Ba4AsPO in Cmcm by r2SCAN and r2SCAN+rVV10 (remark: has imaginary modes) => electronic permittivity 7.49, refractive index 2.74, birefringence 0.092, reflectance below the gap 0.216, electronic polarisability 36.5 Å³ per formula unit, highest polar longitudinal frequency 311 cm-1
antiperovskite Ca3BiN in Pm-3m, Bi vacancy by r2SCAN with HSE06 band edges (remark: further charges may be stable) => unpaired electrons (charge +2) 1, unpaired electrons (charge +1) 0.00
SrReO3 in C2/m by DFT (r2SCAN) => electron effective mass 2.00 electron masses
GeSb2Te4 in R3m, As at the Ge position (As_Ge) by r2SCAN+rVV10 with HSE06 band edges (remark: further charges may be stable) => transition level above valence band (+1/0) 0.40 eV, transition level below conduction band (+1/0) 0.00 eV
Zr5Ga2Al in I4/mcm by DFT (r2SCAN) => field gradient Vzz (Ga) -4.17 ×10²¹ V/m², field gradient's asymmetry (Ga) 0.68, quadrupole coupling size (Ga) 17.2 MHz, highest NQR line (Ga) 9.25 MHz, field gradient Vzz (Al) 0.29 ×10²¹ V/m², field gradient's asymmetry (Al) 0.00
LaMgAuP2 in P3m1, holes by HSE06 + spin-orbit coupling => Seebeck coefficient at 600 K (doping 1e+18 per cm³) 530 μV/K, Seebeck coefficient at 600 K (doping 1e+19 per cm³) 336 μV/K, Seebeck coefficient at 600 K (doping 1e+20 per cm³) 155 μV/K, Seebeck coefficient at 600 K (doping 1e+21 per cm³) 48 μV/K
Zr3Co2RuGa3 in P-62m by DFT (r2SCAN) => electrons per atom (filled shells, Ga 4s) 1.1, band centre from the Fermi level (filled shells, Ga 4s) -6.97 eV, electrons per atom (filled shells, Ga 4p) 2.3, band centre from the Fermi level (filled shells, Ga 4p) -2.83 eV
hexagonal LuMnO3 in P63cm by vdW-DF3-opt2 => formation energy -2.84 eV per atom
SbS8Cl3 in P-1 by hybrid DFT (HSE06) => computed least direct gap 3.55 eV, computed band gap with spin-orbit coupling 3.50 eV, computed least direct gap with spin-orbit coupling 3.54 eV
ZnO(10-10) [P63mc] grown on 6H SiC(0001)B by r2SCAN+rVV10 with dielectric-dependent hybrid r2SCAN band edges (remark: this method missed its lab check) => conduction offset (film less substrate) -2.64 eV
Nb9Pd26Ge in I4/mmm by DFT-PBEsol => density of states within about 0.4 eV of the Fermi level 0.495 states/eV per atom
ScPd4Au4 in I4/mmm by DFT (r2SCAN) => absorption of a small sphere in water (400 to 700 nm) 16 μm²/μm³, absorption of a small sphere in water (700 to 1350 nm) 5.0 μm²/μm³
Sc6Co2Sn in Immm by DFT (r2SCAN) (remark: the magnetic order is undecided) => largest atomic moment 0.32 μB, magnetisation 0.00 T, size of the spin polarisation at Fermi level 4 %, lead of parallel spins over the best other order 0.0 meV per magnetic atom
YZr2Ga6 in P6/mmm by DFT (r2SCAN) => mean interband ε2 from 800 to 2500 nm 25
Gd(NO3)3·6H2O in P-1 by r2SCAN+rVV10 => hole mass (at 3° from [1−10]) 15 m_e
LaAcInN3 in P21/m by hybrid DFT (HSE06) => computed least direct gap 1.81 eV, computed band gap with spin-orbit coupling 1.76 eV, computed least direct gap with spin-orbit coupling 1.81 eV
Ba2SrCl6 in P-62m, using the Ba2SrBr6 cell parameters by DFT-PBEsol => computed band gap 4.25 eV
Cd8Te7Se in F-43m, neutral Te vacancy (V_Te), Wyckoff 4a, (x, y, z) = (0, 0, 0), Te-rich chemical potentials by r2SCAN+rVV10 => change of net moment 0.0 μB
1T-HfTe2 in P-3m1, germanium dissolved at low concentration by r2SCAN+rVV10 (remark: it replaces Hf) => heat of solution at saturation 0.72 eV, change of volume 0.4 Å³ per solute atom
InGeI3 (110) in Cmcm, thickness t = 16.5 Å by MACE-MPA-0 (machine-learned potential) => surface energy 0.07 J/m²
B1 AgF by vdW-DF-cx (remark: the same as without the splitting, since it is a metal in vdW-DF-cx) => highest phonon at Γ with LO-TO splitting 191 cm⁻¹; vs measured: zone-centre LO phonon = 9.6 THz, or 320 cm⁻¹ (NaCl structure)
Ag2InBS4 in I-4, on the lattice of Ag2GaBS4 by GW (G0W0@r2SCAN) => computed band gap 2.36 eV
Ti2Ni2Cu2InAl in P-4m2 by DFT (r2SCAN) => elastic constant (C11) 268 GPa, elastic constant (C12) 67.6 GPa, elastic constant (C13) 134 GPa, elastic constant (C33) 201 GPa, elastic constant (C44) 97.7 GPa, elastic constant (C66) 34.4 GPa
Y2Si2O7(010) [C2/m] with a Th(111) [Fm-3m] overlayer by r2SCAN+rVV10 with HSE06 band edges (remark: this method failed a lab check: a barrier's change between two metals on one substrate) => electron barrier 1.75 eV, hole barrier 4.87 eV